Simulation summary

## Mo2Ta5 (R-3m, no. 166)
PBEsol results
lowest ω_opt(Γ) (< 0 if imaginary): 110.9 cm-1
phonon contribution to the basal-plane electrical resistivity at room temperature: 13.49 μΩ·cm
phonon contribution to the c-axis resistivity at room temperature: 14.11 μΩ·cm
total EPC strength λ: 0.578
300 K electron mean free path: 5.600 nm

## SnGaZr4C2 (P-6m2, no. 187)
HSE03 results
lowest ω_opt(Γ) (< 0 if imaginary): 70.40 cm-1

## AlGa3N2P2 (R3m, no. 160)
PBEsol results
lowest ω_opt(Γ) (< 0 if imaginary): 66.41 cm-1

## HgIn4SeTe2 (P2/m, no. 10), P = 1 GPa
PBEsol results
lowest ω_opt(Γ) (< 0 if imaginary): 27.77 cm-1

## SiGe (C2/m, no. 12), P = 2 GPa
r2SCAN results
lowest ω_opt(Γ) (< 0 if imaginary): 79.40 cm-1

## BiOsBa2O6 (R-3, no. 148), -1.5% [1-100] uniaxial strain
HSE06 results
remark: not the ground state; doubtful: the cells may differ in a second way, such as a distortion that only some of them made, so their differences needn't come from the stated change
lowest ω_opt(Γ) (< 0 if imaginary): 35.64 cm-1

## La3As2Bi (P-3m1)
HSE06 results
lowest ω_opt(Γ) (< 0 if imaginary): 69.27 cm-1

## Th2HgMgN4 (Pmm2, no. 25)
HSE06 results
lowest ω_opt(Γ) (< 0 if imaginary): 50.22 cm-1